Simulation summary

UAs₂O₆ (space group C2/m); MACE-MPA-0+D3(BJ) (machine-learned potential); unit cell volume (18 atoms): 251.0 Å³; volume per atom: 13.94 Å³
La₂CrAlO₆ (space group P4/mmm); MACE-MPA-0 (machine-learned potential) (remark: not the ground state); unit cell volume (10 atoms): 116.2 Å³; volume per atom: 11.62 Å³
CuAuGaBO4 (space group I-4); MS1; volume of the unit cell (Z = 2): 170.7 Å³
Pb₄V₂O₄(Se₂O₅)(SeO₃)₄ (space group Fdd2); optB86b-vdW; cell volume: 3960 Å³; number of formula units Z: 8
Ti₂Ir₂Rh₃Pt (space group Fmmm); PBEsol; unit-cell volume (Z = 4): 447.3 Å³
LiFe2OCl5 (space group Cm); r2SCAN+U+rVV10; cell volume: 348.3 Å³; number of formula units Z: 2
MoW₂N₃ (space group R32); PBEsol; unit cell volume (hexagonal axes, Z = 3): 180.1 Å³
BiTeF (space group P3m1); r2SCAN+rVV10; volume of the unit cell (3 atoms): 74.16 Å³
Ga₆AlInP₆As₂ (space group P1); GFN1-xTB (tight binding); unit cell volume: 365.6 Å³; number of formula units Z: 1
NiIrCl₅ (space group P-3); r2SCAN+U+rVV10; cell volume: 888.7 Å³; number of formula units Z: 6
CuSe (space group P4/nmm); rev-vdW-DF2; cell volume V: 75.51 Å³; number of atoms in the cell: 4
BaEu₄Sc (space group P4/mmm); PBEsol; unit-cell volume (Z = 1): 225.8 Å³; volume per atom: 37.63 Å³
Ge₃O₅ (space group P2₁/c); r2SCAN; conventional cell volume (Z = 8): 699.5 Å³
VWMo₂Si₈ (space group P4/mmm); MS0; cell volume V (Z = 1): 158.5 Å³
W₃Pb (space group P4/nmm); r2SCAN; volume of the conventional unit cell: 1554 Å³; number of atoms in the cell: 80
ZrHf3O8 (space group P-4m2); PET-MAD-S 1.6 (machine-learned potential); unit cell volume: 169.6 Å³; number of formula units Z: 1
Ir₃VO₆ (space group R3); CHGNet 0.3.0 (machine-learned potential); unit-cell volume (hexagonal axes): 328.0 Å³; number of formula units Z: 3; volume per atom: 10.93 Å³
Nd₃Cu₄Sn₄ (space group Immm); r2SCAN; cell volume (22 atoms): 479.8 Å³
MgZnSiO₄ (space group Imma); PBEsol; unit cell volume: 267.7 Å³; number of atoms in the cell: 28
CsPbVI₆ (space group P1); r2SCAN+U+rVV10; unit-cell volume (9 atoms): 362.5 Å³
NaLaZr₂O₆ (space group Fm-3m); PBE; cell volume V (Z = 4): 568.6 Å³; volume per atom: 14.22 Å³
CaMnGeO4 (space group Pnma); r2SCAN+U; unit cell volume (Z = 4): 377.2 Å³
Mg₂TeO₅ (space group Cmcm); PBEsol; unit cell volume: 393.6 Å³; number of atoms in the cell: 32
HgSbTe₂ (space group P-6m2); PBE; unit cell volume: 152.8 Å³; number of formula units Z: 1